Simulation summary

We ran SevenNet-l3i5+D3(BJ) (machine-learned potential) on Cd<sub>4</sub>OS<sub>3</sub> (Pmn2<sub>1</sub>, orthorhombic) and found that its unit-cell volume (16 atoms) is 363.9 Å³.
When Ba<sub>3</sub>ScRhBi<sub>4</sub> (C2/m, monoclinic) is calculated with DFT-r2SCAN, the cell volume V (Z = 4) is 1288 Å³ and the volume per atom is 35.77 Å³.
When BaCa<sub>3</sub>Se<sub>4</sub> (Imma, orthorhombic) is calculated with DFT-r2SCAN, the unit-cell volume is 933.0 Å³, the number of formula units Z is 4 and the volume per atom is 29.15 Å³.
When Sn<sub>5</sub>Si<sub>7</sub> (P3m1, trigonal) is calculated with DFT (LDA), the conventional cell volume (Z = 1) is 296.6 Å³.
When NiMo (Pm-3m) is calculated with optB88-vdW, the unit-cell volume (Z = 1) is 26.83 Å³.
We ran r2SCAN+rVV10 on CsLiZnCl<sub>4</sub> (P2<sub>1</sub>/m, monoclinic) and found that its unit-cell volume (14 atoms) is 367.5 Å³.
We ran DFT-r2SCAN on YSbSe3 (Pnma) and found that its cell volume is 535.4 Å³, its number of atoms in the cell is 20 and its volume per atom is 26.77 Å³.
When Lu<sub>2</sub>Cu<sub>2</sub>Ga<sub>3</sub> (Cmmm, orthorhombic) is calculated with DFT-r2SCAN, the cell volume is 485.2 Å³ and the number of formula units Z is 4.
We ran DFT-r2SCAN on AlGa<sub>3</sub>GeSb<sub>2</sub>Te (Cm, monoclinic) and found that its cell volume V (16 atoms) is 445.4 Å³.
When ZrPd<sub>2</sub>Sn (P6<sub>3</sub>/mmc, hexagonal) is calculated with GAM, the conventional cell volume (8 atoms) is 153.7 Å³.
When vanadium dioxide (VO<sub>2</sub>) (Pbcn, orthorhombic) is calculated with DFT-PBEsol, the conventional cell volume is 114.3 Å³, the number of atoms in the cell is 12 and the volume per atom is 9.529 Å³.
We ran r2SCAN+rVV10 on rubidium germanium bromide (RbGeBr<sub>3</sub>) (Cc, monoclinic) and found that its cell volume V is 678.2 Å³, its number of atoms in the cell is 20 and its volume per atom is 33.91 Å³.
When HfAlS2 (R-3m) is calculated with DFT-PBEsol, the volume of the conventional unit cell (hexagonal axes) is 237.8 Å³ and the number of atoms in the cell is 12.
When WMoO<sub>6</sub> (Cmmm, orthorhombic) is calculated with PET-MAD-S 1.6 (machine-learned potential), the volume of the unit cell is 714.8 Å³, the number of formula units Z is 6 and the volume per atom is 14.89 Å³.
We ran DFT-r2SCAN on Sr<sub>2</sub>AtO<sub>6</sub>H (P1, triclinic) and found that its cell volume V (Z = 1) is 142.9 Å³.
When W4S3Se5 (Cm) is calculated with GFN1-xTB (tight binding), the volume of the conventional unit cell is 433.1 Å³, the number of formula units Z is 2 and the volume per atom is 18.05 Å³.